Computed values

* 1T'''-MoS2: HSE06, on the structure from r2SCAN+rVV10 high-frequency dielectric constant (HSE06) 16.17; vs expt.: MoS2 (2H, P63/mmc): electronic permittivity 15.2 (in the basal plane, 298 K, Lorentz oscillator reflectance fit)
* CaSnTe2 (P4/nmm, tetragonal): HSE06, on the structure from r2SCAN+rVV10 high-frequency dielectric constant (HSE06) 18.24
* ordered Mg0.875Cd0.0625Zn0.0625O (P4/mmm, tetragonal): HSE06, on the structure from r2SCANh high-frequency dielectric constant (HSE06) 3.16